## monoclinic Cu₄CoSi₂S₇ (space group C2)
PBEsol+SOC results
remark: not the ground state
total magnetic moment per formula unit: 3.00 μB

## monoclinic Cd₄GeS₆ (cadmium thiogermanate) (space group Cc)
HSEsol results
total magnetic moment per formula unit: 0.00 Bohr magnetons

## hexagonal nickel telluride (Ni₃Te) (space group P6₃/mmc)
r2SCAN+rVV10 results
remark: the magnetic order is undecided
total spin moment: 0.78 μB per formula unit

## cubic intermetallic NbFe₄Au (space group F4̄3m)
r²SCAN results
total spin moment per formula unit: 8.61 μB

## triclinic barium manganese fluoride (Ba₂MnF₇) (space group P1̄)
r2SCAN+U results
magnetic moment: 0.00 μB/formula unit

## AsSeI (space group P3m1)
r²SCAN results
net moment: 0.00 μB/formula unit

## cubic sodium silver indium chloride (Na₁₂Ag₃InCl₁₆) (space group Im3̄m)
r2SCAN+rVV10 results
magnetic moment: 0.00 μB per formula unit

## triclinic CuSO₄·H₂O (space group P1̄)
r2SCAN+U results
net moment per formula unit: 0.00 μB

## orthorhombic potassium palladium fluoride (KPdF₃) (space group Pnma)
GGA-PBE results
total magnetic moment per formula unit: 0.00 Bohr magnetons

## orthorhombic intermetallic FeCoPtRh (space group Pmmm)
BLYP results
remark: another spin order may be lower
net moment: 5.08 μB/formula unit

## orthorhombic rubidium cadmium antimonide (RbCdSb) (space group Pnma)
HSEsol results
total moment μ_tot: 0.00 μB per formula unit

## monoclinic ruthenium iridium antimonide (RuIrSb₂) (space group P2₁/m)
r2SCAN+rVV10 results
total magnetic moment: 0.00 μB/formula unit

## monoclinic rubidium aluminum antimonide (RbAlSb₂) (space group Cm)
r2SCAN+rVV10 results
total moment μ_tot: 0.00 μB per formula unit

## rhombohedral lanthanum orthoferrite
r2SCAN+U results
magnetic moment per formula unit: 0.00 μB

## CrMoN2 (space group R-3m)
r²SCAN results
remark: not the ground state
magnetic moment: 2.79 μB per formula unit

## triclinic Ge₃MoTe₃O₂F₁₆ (space group P1)
r2SCAN+rVV10 results
total magnetic moment per formula unit: 0.00 Bohr magnetons

## Hf2NbMn9 (space group R-3m)
r²SCAN results
net moment per formula unit: 0.00 μB

## triclinic intermetallic AgBi₃ (space group P1̄)
r2SCAN+rVV10 results
total spin moment per formula unit: 0.00 μB

## orthorhombic thallium lead neptunium chloride (TlPb₂NpCl₈) (space group Pmmm)
r2SCAN+rVV10 results
net moment: 4.00 μB/formula unit

## Pr2Pt4Al3 (space group Cmce)
r²SCAN results
remark: 4f moments left out
total magnetic moment per formula unit: 0.00 Bohr magnetons

## cubic intermetallic LuAg₂Cd (space group Fm3̄m)
r²SCAN results
total magnetic moment: 0.00 μB per formula unit

## hexagonal titanium gallium boride (Ti₁₃Ga₃B₂₀) (space group P6̄m2)
r²SCAN results
net magnetic moment: 0.00 μB per formula unit

## tetragonal intermetallic RhCo (space group P4mm)
r²SCAN results
remark: another spin order may be lower
magnetic moment: 2.71 μB per formula unit

## orthorhombic intermetallic SrAg₄Ga₂ (space group Cmmm)
r2SCAN+rVV10 results
total spin moment per formula unit: 0.00 μB